Q: What does r²SCAN give for hexagonal calcium dihydride?
A: The cell volume V (Z = 2) is 66.66 Å³.

Q: What does GGA-PBE give for monoclinic dilithium carbonate?
A: The cell volume V is 243.6 Å³, the number of atoms in the cell is 24 and the volume per atom is 10.15 Å³.

Task: estimate the r²SCAN result for Mg3Al2P4 (C2/c).
Answer: cell volume V (36 atoms) 713.3 Å³ and volume per atom 19.81 Å³

Task: estimate the r2SCAN+rVV10 result for AgAuS (C2/m).
Answer: cell volume V (48 atoms) 955.7 Å³

Task: estimate the MS-PBEl result for TaNbCu3In3 (P4mm).
Answer: cell volume V 136.1 Å³ and number of atoms in the cell 8

Q: What does PET-MAD-S 1.6 (machine-learned potential) give for chalcopyrite LiGaTe2 (I-42d)?
A: The cell volume V is 478.9 Å³ and the number of formula units Z is 4.

Task: estimate the r²SCAN result for ordered Hf0.5Zr0.5Mo (P4/mmm).
Answer: cell volume V 73.24 Å³ and number of atoms in the cell 4

Q: What does r²SCAN give for Sc4TiCo5 (P4/mmm)?
A: The cell volume V is 150.0 Å³ and the number of formula units Z is 1.

Q: What does r2SCAN+rVV10 give for PbH2 (P4/nmm)?
A: The cell volume V is 120.1 Å³ and the number of formula units Z is 2.

Q: What does r²SCAN give for Ir2Rh (I41/amd)?
A: The cell volume V (Z = 8) is 336.7 Å³ and the volume per atom is 14.03 Å³.

Task: estimate the GGA-PBE result for Sc5V2C7 (Cmmm).
Answer: cell volume V (28 atoms) 343.3 Å³

Task: estimate the PET-OMAD-S (machine-learned potential) result for Sc2S (I4/mmm).
Answer: cell volume V (12 atoms) 202.8 Å³

Q: What does AM05 give for α′-Ag3In (Pm-3m)?
A: The cell volume V (Z = 1) is 70.98 Å³.

Task: estimate the r2SCAN+rVV10 result for BiSn2S2Br3 (Cmc21).
Answer: cell volume V (Z = 4) 913.6 Å³

Task: estimate the r²SCAN result for LaY3O4F4 (I4mm).
Answer: cell volume V 336.9 Å³ and number of atoms in the cell 24

Task: estimate the vdW-DF3-opt2 result for ZrTaPtGe2 (Cm).
Answer: cell volume V (Z = 4) 342.2 Å³

Q: What does LDA give for 3R-moly disulfide (R3m)?
A: The cell volume V (hexagonal axes) is 151.2 Å³ and the number of formula units Z is 3.

Task: estimate the GGA-PBE result for CrB2C2 (Pnnm).
Answer: cell volume V 80.00 Å³, number of formula units Z 2 and volume per atom 8.000 Å³

Q: What does WC give for GaNi2Al (Fm-3m)?
A: The cell volume V is 190.6 Å³ and the number of formula units Z is 4.

Q: What does GGA-PBEsol give for tantalum monoboride (Fm-3m)?
A: The cell volume V is 95.01 Å³ and the number of atoms in the cell is 8.

Q: What does r²SCAN give for In3S4 (C2/m)?
A: The cell volume V is 319.2 Å³ and the number of formula units Z is 2.

Q: What does r2SCAN+rVV10 give for Rh3PdIn4 (Im-3m)?
A: The cell volume V (16 atoms) is 263.8 Å³.

Q: What does r²SCAN give for Ti2HgBr4 (C2/m)?
A: The cell volume V is 412.8 Å³, the number of formula units Z is 2 and the volume per atom is 29.48 Å³.

Task: estimate the PBE+D3(BJ)-ATM result for LuOBiS2 (P4/nmm).
Answer: cell volume V (Z = 2) 207.6 Å³ and volume per atom 20.76 Å³